Calculated properties

r2SCAN+rVV10 gives ZrNb₂WSe₈ (space group Pmm2) a cell volume V of 272.1 Å³, a number of formula units Z of 1 and a volume per atom of 22.68 Å³.